Calculated properties

According to DFT-r2SCAN, Hg4S3Se (Pmn21) has a cell volume of 432.6 Å³ and a number of formula units Z of 2.

According to r2SCAN+D4, Cd3ZnSTe3 (R3m) has a cell volume (hexagonal axes, 24 atoms) of 733.3 Å³ and a volume per atom of 30.55 Å³.

According to DFT-r2SCAN, NaNbO₃ (P4mm) has a cell volume of 62.36 Å³, a number of atoms in the cell of 5 and a volume per atom of 12.47 Å³.

According to MACE-MPA-0 (machine-learned potential), Zr₁₂O₃N (P312) has a cell volume of 291.3 Å³, a number of formula units Z of 1 and a volume per atom of 18.21 Å³.